We ran r2SCAN+rVV10 on Na2LiInI6 (R3) and found that its In 5s orbital occupancy per atom is 1.0, its mean energy of the filled indium 5s states measured from the valence band edge is -5.13 eV, its In 5p orbital occupancy per atom is 1.7, its I 5p orbital occupancy per atom is 5.4 and its mean energy of the filled iodine 5p states measured from the valence band edge is -1.11 eV.

When Zr₆RhTe₂ (P6̄2m) is calculated with r2SCAN, the Te 5p orbital occupancy per atom is 4.2 and the barycentre of the filled part of the Te 5p band referenced to the Fermi energy is -5.13 eV.

We ran r2SCAN on CrCuAl₂ (P4/mmm) and found that its Cr 3d orbital occupancy per atom is 5.3, its barycentre of the filled part of the Cr 3d band referenced to the Fermi energy is -2.19 eV, its Cu 3d orbital occupancy per atom is 9.7, its barycentre of the filled part of the Cu 3d band referenced to the Fermi energy is -3.94 eV, its Al 3p orbital occupancy per atom is 2.4 and its barycentre of the filled part of the Al 3p band referenced to the Fermi energy is -4.12 eV.

We ran r2SCAN on Sr₄RhZn₃ (Pmm2) and found that its Rh 4d orbital occupancy per atom is 9.1, its barycentre of the filled part of the Rh 4d band referenced to the Fermi energy is -1.68 eV, its Zn 3d orbital occupancy per atom is 10 and its barycentre of the filled part of the Zn 3d band referenced to the Fermi energy is -7.28 eV.

We ran r2SCAN+rVV10 on CsRb₂Sb₂Br₉ (P3̄m1) and found that its Sb 5p orbital occupancy per atom is 2.2, its Br 4p orbital occupancy per atom is 5.5 and its mean energy of the filled bromine 4p states measured from the valence band edge is -2.50 eV.

When Pd₈CuGa₂ (Immm) is calculated with r2SCAN, the Pd 4d orbital occupancy per atom is 9.3, the barycentre of the filled part of the Pd 4d band referenced to the Fermi energy is -2.59 eV, the Cu 3d orbital occupancy per atom is 9.7, the barycentre of the filled part of the Cu 3d band referenced to the Fermi energy is -2.11 eV, the Ga 4s orbital occupancy per atom is 1.1 and the barycentre of the filled part of the Ga 4s band referenced to the Fermi energy is -7.05 eV.

We ran r2SCAN on LaAl₃(BO₃)₄ (R32) and found that its La 5d orbital occupancy per atom is 1.1, its mean energy of the filled lanthanum 5d states measured from the valence band edge is -3.27 eV, its La 4f orbital occupancy per atom is 0.2, its mean energy of the filled lanthanum 4f states measured from the valence band edge is -2.19 eV, its Al 3p orbital occupancy per atom is 0.7 and its mean energy of the filled aluminum 3p states measured from the valence band edge is -4.71 eV.

When Hf₂MoAl (P4/mmm) is calculated with r2SCAN, the Hf 5d orbital occupancy per atom is 3.0, the barycentre of the filled part of the Hf 5d band referenced to the Fermi energy is -1.89 eV, the Mo 4d orbital occupancy per atom is 5.4, the barycentre of the filled part of the Mo 4d band referenced to the Fermi energy is -1.60 eV, the Al 3p orbital occupancy per atom is 2.3 and the barycentre of the filled part of the Al 3p band referenced to the Fermi energy is -2.52 eV.

We ran r2SCAN on Ba₆Ge₅N₂ (Pmmn) and found that its Ba 5p orbital occupancy per atom is 6.0, its barycentre of the filled part of the Ba 5p band referenced to the Fermi energy is -13.74 eV, its Ge 4s orbital occupancy per atom is 1.6, its barycentre of the filled part of the Ge 4s band referenced to the Fermi energy is -7.88 eV, its Ge 4p orbital occupancy per atom is 3.1 and its barycentre of the filled part of the Ge 4p band referenced to the Fermi energy is -1.91 eV.

When Mo₂NiRh₉ (P1̄) is calculated with r2SCAN, the Mo 4d orbital occupancy per atom is 5.0, the barycentre of the filled part of the Mo 4d band referenced to the Fermi energy is -3.28 eV, the Ni 3d orbital occupancy per atom is 8.8, the barycentre of the filled part of the Ni 3d band referenced to the Fermi energy is -1.94 eV, the Rh 4d orbital occupancy per atom is 8.2 and the barycentre of the filled part of the Rh 4d band referenced to the Fermi energy is -3.14 eV.

When Sr₃Ga₃SbSi₂O₁₄ (P321) is calculated with r2SCAN, the Ga 4s orbital occupancy per atom is 0.5, the mean energy of the filled gallium 4s states measured from the valence band edge is -5.52 eV, the Ga 4p orbital occupancy per atom is 0.8, the mean energy of the filled gallium 4p states measured from the valence band edge is -3.23 eV, the Sb 5s orbital occupancy per atom is 0.7 and the mean energy of the filled antimony 5s states measured from the valence band edge is -7.31 eV.

When V3MnIr6 (P21/m) is calculated with r2SCAN, the V 3d orbital occupancy per atom is 3.9, the barycentre of the filled part of the V 3d band referenced to the Fermi energy is -2.27 eV, the Mn 3d orbital occupancy per atom is 5.6, the barycentre of the filled part of the Mn 3d band referenced to the Fermi energy is -2.86 eV, the Ir 5d orbital occupancy per atom is 7.9 and the barycentre of the filled part of the Ir 5d band referenced to the Fermi energy is -3.66 eV.

When Y₃Si₂O₈Cl (Pnma) is calculated with r2SCAN, the Cl 3p orbital occupancy per atom is 5.4 and the mean energy of the filled chlorine 3p states measured from the valence band edge is -2.30 eV.

We ran r2SCAN on LuRhSn (P6̄2m) and found that its Sn 5s orbital occupancy per atom is 1.3, its barycentre of the filled part of the Sn 5s band referenced to the Fermi energy is -7.91 eV, its Sn 5p orbital occupancy per atom is 2.8 and its barycentre of the filled part of the Sn 5p band referenced to the Fermi energy is -2.98 eV.

We ran r2SCAN+rVV10 on C₁₃H₈Cl₂O (C2/c) and found that its Cl 3p orbital occupancy per atom is 5.1 and its mean energy of the filled chlorine 3p states measured from the valence band edge is -2.82 eV.

We ran r2SCAN on LaRu₂AsN (Cmcm) and found that its La 5d orbital occupancy per atom is 1.9, its barycentre of the filled part of the La 5d band referenced to the Fermi energy is -3.10 eV, its La 4f orbital occupancy per atom is 0.2, its barycentre of the filled part of the La 4f band referenced to the Fermi energy is -2.23 eV, its Ru 4d orbital occupancy per atom is 7.0 and its barycentre of the filled part of the Ru 4d band referenced to the Fermi energy is -2.96 eV.

When C12H14Cl2N2OSZn (P-1) is calculated with r2SCAN+rVV10, the Cl 3p orbital occupancy per atom is 5.7 and the mean energy of the filled chlorine 3p states measured from the valence band edge is -0.94 eV.

When Ca₂NpTaN₅ (Cmc2₁) is calculated with r2SCAN, the Np 6d orbital occupancy per atom is 2.0, the mean energy of the filled neptunium 6d states measured from the valence band edge is -3.05 eV, the Np 5f orbital occupancy per atom is 3.8, the mean energy of the filled neptunium 5f states measured from the valence band edge is -1.09 eV, the Ta 5d orbital occupancy per atom is 2.8 and the mean energy of the filled tantalum 5d states measured from the valence band edge is -3.15 eV.

We ran r2SCAN on Pd2Pt3Sn2 (C2/m) and found that its Sn 5p orbital occupancy per atom is 2.5 and its barycentre of the filled part of the Sn 5p band referenced to the Fermi energy is -4.28 eV.

When RuOF2 (Pca21) is calculated with r2SCAN+rVV10, the Ru 4d orbital occupancy per atom is 5.8, the mean energy of the filled ruthenium 4d states measured from the valence band edge is -3.40 eV, the O 2p orbital occupancy per atom is 4.8, the mean energy of the filled oxygen 2p states measured from the valence band edge is -5.00 eV, the F 2p orbital occupancy per atom is 5.5 and the mean energy of the filled fluorine 2p states measured from the valence band edge is -4.41 eV.

When C₁₄H₁₂Cl₄Sn (C2/c) is calculated with r2SCAN+rVV10, the Sn 5s orbital occupancy per atom is 1.2, the mean energy of the filled tin 5s states measured from the valence band edge is -7.26 eV, the Sn 5p orbital occupancy per atom is 1.6, the C 2p orbital occupancy per atom is 3.1, the H 1s orbital occupancy per atom is 0.7 and the mean energy of the filled hydrogen 1s states measured from the valence band edge is -5.48 eV.

We ran r2SCAN on Mg₃CuGe₂ (Pnma) and found that its Cu 3d orbital occupancy per atom is 9.8, its barycentre of the filled part of the Cu 3d band referenced to the Fermi energy is -3.69 eV, its Ge 4s orbital occupancy per atom is 1.7, its barycentre of the filled part of the Ge 4s band referenced to the Fermi energy is -8.54 eV, its Ge 4p orbital occupancy per atom is 4.1 and its barycentre of the filled part of the Ge 4p band referenced to the Fermi energy is -2.61 eV.

We ran r2SCAN+rVV10 on BaCaNi (P2₁/m) and found that its Ba 5p orbital occupancy per atom is 6.0, its barycentre of the filled part of the Ba 5p band referenced to the Fermi energy is -14.09 eV, its Ni 3d orbital occupancy per atom is 9.1 and its barycentre of the filled part of the Ni 3d band referenced to the Fermi energy is -1.44 eV.

When EuYCuSeS₂ (Cmcm) is calculated with r2SCAN, the Se 4p orbital occupancy per atom is 4.7, the mean energy of the filled selenium 4p states measured from the valence band edge is -4.25 eV, the S 3p orbital occupancy per atom is 4.8 and the mean energy of the filled sulfur 3p states measured from the valence band edge is -4.12 eV.

When Sr₆BiFe(BO₃)₆ (R3̄) is calculated with r2SCAN+U, the Bi 6s orbital occupancy per atom is 1.9, the mean energy of the filled bismuth 6s states measured from the valence band edge is -7.93 eV, the Bi 6p orbital occupancy per atom is 1.2, the mean energy of the filled bismuth 6p states measured from the valence band edge is -4.32 eV, the Fe 3d orbital occupancy per atom is 5.6 and the mean energy of the filled iron 3d states measured from the valence band edge is -6.12 eV.

When Lu4Al2O9 (P21/c) is calculated with r2SCAN, the O 2p orbital occupancy per atom is 5.0 and the mean energy of the filled oxygen 2p states measured from the valence band edge is -2.02 eV.

We ran r2SCAN+rVV10 on Cs₃KTh₂Se₆ (C2/m) and found that its Cs 5p orbital occupancy per atom is 6.0, its mean energy of the filled cesium 5p states measured from the valence band edge is -8.20 eV, its K 3p orbital occupancy per atom is 6.0, its mean energy of the filled potassium 3p states measured from the valence band edge is -12.65 eV, its Th 6d orbital occupancy per atom is 2.3 and its Th 5f orbital occupancy per atom is 0.6.

We ran r2SCAN on TaNb₁₂Sn₃ (Pmmm) and found that its Sn 5p orbital occupancy per atom is 2.8 and its barycentre of the filled part of the Sn 5p band referenced to the Fermi energy is -3.19 eV.

When LaScGa (Pnma) is calculated with r2SCAN, the La 5d orbital occupancy per atom is 2.2, the barycentre of the filled part of the La 5d band referenced to the Fermi energy is -1.44 eV, the La 4f orbital occupancy per atom is 0.1, the barycentre of the filled part of the La 4f band referenced to the Fermi energy is -1.00 eV, the Sc 3d orbital occupancy per atom is 1.6 and the barycentre of the filled part of the Sc 3d band referenced to the Fermi energy is -1.23 eV.

When Sr2MgNbO6 (Fm-3m) is calculated with r2SCAN, the Nb 4d orbital occupancy per atom is 2.6, the barycentre of the filled part of the Nb 4d band referenced to the Fermi energy is -3.46 eV, the O 2p orbital occupancy per atom is 5.1 and the barycentre of the filled part of the O 2p band referenced to the Fermi energy is -1.86 eV.

We ran r2SCAN on Tm5S7 (C2/m) and found that its Tm 5d orbital occupancy per atom is 1.9, its S 3p orbital occupancy per atom is 4.7 and its barycentre of the filled part of the S 3p band referenced to the Fermi energy is -4.66 eV.

When Ag₃(AsO₄)₂ (P1̄) is calculated with r2SCAN, the O 2p orbital occupancy per atom is 4.9 and the barycentre of the filled part of the O 2p band referenced to the Fermi energy is -3.63 eV.